Computed values

C15 HfFe2 (space group Fd-3m), transition: Curie | PBE force theorem | Curie-Weiss temperature by the force theorem: 1359 K | magnon bandwidth by the force theorem: 547 meV | spin-wave stiffness by the force theorem: 652 meV Å²